First-principles data

La6OsO12 [R-3]
functional: r²SCAN
net moment: 0.11 μB/atom

CsK2FeH6 [I4/mmm]
functional: r²SCAN
net moment: 0.00 μB/atom

Fe14CoPb [Cmmm]
functional: PBEsol
net moment: 2.15 μB/atom

CrZn4 [I4/m], (110) surface, thickness t = 4.2 Å
functional: HSE12s
net moment: 0.72 μB/atom

PaO(BO3) [Amm2]
functional: r²SCAN+rVV10
net moment: 0.00 μB/atom

Fe2N [P-31m]
functional: HSE06
net moment: 2.10 μB/atom
observed: Fe2N (ζ, Pbcn): saturation moment per atom = 0.033 μB

ScSnMoO6 [P4_2nm]
functional: r²SCAN+U
net moment: 0.00 μB/atom

Na2SrPuF8 [I-4m2]
functional: r²SCAN
net moment: 0.33 μB/atom

FePd4 [I4/m]
functional: r²SCAN
net moment: 0.92 μB/atom

Au4Bi2S [C2/m]
functional: r²SCAN+rVV10
net moment: 0.00 μB/atom

RaRuCl6 [C2/c]
functional: r²SCAN+rVV10
net moment: 0.00 μB/atom

ordered Ga0.25Al0.75Sb0.25As0.75 [Pmm2]
functional: HSE06
net moment: 0.00 μB/atom